Task: estimate the PET-OMat-S (machine-learned potential) result for matlockite-type BaFBr.
Answer: lowest q = 0 optical phonon frequency ν_opt (minus sign if imaginary) 69.82 cm⁻¹

Q: What does LDA give for tetragonal Rb2PoCl6 (space group I4/m, #87)?
A: The lowest q = 0 optical phonon frequency ν_opt (minus sign if imaginary) is 41.18 cm⁻¹.

Q: What does r2SCAN give for orthorhombic Ba6NaCd2In3 (space group Immm, #71) ((010) plane strained biaxially by -1%)?
A: The lowest q = 0 optical phonon frequency ν_opt (minus sign if imaginary) is 24.21 cm⁻¹.

Q: What does PBEsol give for monoclinic Ag3PdNi (space group P2/m, #10) (pressure: 4 GPa)?
A: The lowest q = 0 optical phonon frequency ν_opt (minus sign if imaginary) is 49.14 cm⁻¹.

Task: estimate the r2SCAN result for rhombohedral CdHg4S3Te2 (space group R3m, #160).
Answer: lowest q = 0 optical phonon frequency ν_opt (minus sign if imaginary) 15.86 cm⁻¹

Q: What does r2SCAN give for monoclinic Li2Ba2ZrS5 (space group C2/m, #12) ((001) plane strained biaxially by -1%)?
A: The lowest q = 0 optical phonon frequency ν_opt (minus sign if imaginary) is 50.18 cm⁻¹, the relative permittivity ε_r (electronic contribution, averaged over directions) is 5.377 and the direction-averaged n(0) is 2.319.

Task: estimate the Stillinger-Weber (force field) result for trigonal Hg5CdS3Se3 (space group P3m1, #156).
Answer: lowest q = 0 optical phonon frequency ν_opt (minus sign if imaginary) 25.18 cm⁻¹

Q: What does LDA give for Al2Tl2SSe3 (space group P3m1)?
A: The lowest q = 0 optical phonon frequency ν_opt (minus sign if imaginary) is 33.25 cm⁻¹.

Q: What does Stillinger-Weber (force field) give for Cd3Zn2SeTe4 (space group R3m)?
A: The lowest q = 0 optical phonon frequency ν_opt (minus sign if imaginary) is 29.64 cm⁻¹.

Q: What does PET-OMAD-S (machine-learned potential) give for Sc3GaN4 (space group Cmmm) (-1% biaxial strain in the (010) plane)?
A: The lowest q = 0 optical phonon frequency ν_opt (minus sign if imaginary) is 81.17 cm⁻¹.

Q: What does PBEsol give for tetragonal VNi2Si2 (space group P4/mbm, #127)?
A: The lowest q = 0 optical phonon frequency ν_opt (minus sign if imaginary) is 97.51 cm⁻¹, the e-ph resistivity at 300 K (I ∥ ab) is 56.16 uOhm cm, the phonon-induced electrical resistivity in the c direction at 300 K is 27.22 uOhm cm, the total EPC strength λ is 0.490 and the electron MFP at 300 K is 4.083 nm.

Q: What does LDA give for delafossite CuInO2 (space group R-3m) (+3.6% shear strain between [11-20] and [1-100])?
A: The lowest q = 0 optical phonon frequency ν_opt (minus sign if imaginary) is 123.8 cm⁻¹.